First-principles data

- Cd2 Mg4 S2 Se1 Te3 [Cm, No. 8]: PET-OMAD-S (machine-learned potential) unit cell volume (Z = 2) 688.4 Å³
- Mg2 O5 S1 Sc1 W1 [P1, No. 1]: DFT-PBEsol unit cell volume 122.4 Å³, number of atoms in the cell 10, volume per atom 12.24 Å³
- Cu1 Ir1 Mn1 Ti1 [P4_2/mmc, No. 131]: PET-OMat-S (machine-learned potential) unit cell volume 108.3 Å³, number of atoms in the cell 8
- W3C2 [R-3c]: DFT-HSE06 unit cell volume (hexagonal axes) 346.8 Å³, number of atoms in the cell 30, volume per atom 11.56 Å³